Simulation summary

Gd(OH)2Cl (P21/m, no. 11) was studied in r²SCAN, where its net magnetic moment equals 0.00 μB per formula unit. Within GGA-PBEsol, Nb4CN3 (P3m1) is found to have a net magnetic moment of 0.00 μB per formula unit. Within r²SCAN, Zr3Sb (I-4, no. 82) is found to have a net magnetic moment of 0.00 μB per formula unit. Within r²SCAN, Sr4N2BrF (R-3m, no. 166) is found to have a net magnetic moment of 0.00 μB per formula unit. Within r²SCAN, Na3Li3Fe2F12 (Ia-3d, no. 230) (remark: the magnetic order is undecided) is found to have a net magnetic moment of 0.00 μB per formula unit. Li2CuHgCl6 (P1, no. 1) was studied in r²SCAN, where its net magnetic moment equals 0.00 μB per formula unit. Within r²SCAN+rVV10, AuTh4Se3 (I4/mmm) is found to have a net magnetic moment of 0.00 μB per formula unit. hexagonal yttrium sulfofluoride was studied in r²SCAN+D3, where its net magnetic moment equals 0.00 μB per formula unit. Within rev-vdW-DF2, Rb3I (Pm-3m, no. 221) is found to have a net magnetic moment of 0.00 μB per formula unit. Within r²SCAN, Ti3Ge (Cmcm, no. 63) is found to have a net magnetic moment of 0.00 μB per formula unit. CsKOs2F12 (R-3m, no. 166) was studied in DFT-LDA (remark: another spin order may be lower), where its net magnetic moment equals 6.00 μB per formula unit. Within GGA-PBE, MnCoZn12 (Cmmm, no. 65) is found to have a net magnetic moment of 0.00 μB per formula unit. CdAu2O4 (I41/amd, no. 141) was studied in r²SCAN+U, where its net magnetic moment equals 0.00 μB per formula unit. Fe2Pt4Ni3 (C2/m, no. 12) was studied in BEEF-vdW (remark: another spin order may be lower), where its net magnetic moment equals 9.25 μB per formula unit. Within r²SCAN, AmO2 (I41/amd) (remark: another spin order may be lower) is found to have a net magnetic moment of 5.00 μB per formula unit. Within r²SCAN+rVV10, LuAcSi (I4/mmm, no. 139) is found to have a net magnetic moment of 0.00 μB per formula unit. Ba2Sn3S8 (C2/m, no. 12) was studied in HSE, where its net magnetic moment equals 0.00 μB per formula unit. Within HSEsol, Na7Li4Cu3SnTe9 (C2221, no. 20) is found to have a net magnetic moment of 0.00 μB per formula unit. Within r²SCAN+rVV10, CsLuCoSe3 (Cmcm, no. 63) is found to have a net magnetic moment of 0.00 μB per formula unit. Within r²SCAN+rVV10, cubic CaVO3 (remark: doubtful: the smearing may have much effect on the result; another spin order may be lower) is found to have a net magnetic moment of 0.97 μB per formula unit. NaEuFeH6 (F-43m, no. 216) was studied in r²SCAN, where its net magnetic moment equals 0.00 μB per formula unit. ScMnGe (P-62m, no. 189) was studied in r²SCAN, where its net magnetic moment equals 0.00 μB per formula unit. lutetium metaphosphate (Cc, no. 9) was studied in r²SCAN, where its net magnetic moment equals 0.00 μB per formula unit. CdFeGe2O6 (C2/c, no. 15) was studied in TM, where its net magnetic moment equals 0.01 μB per formula unit.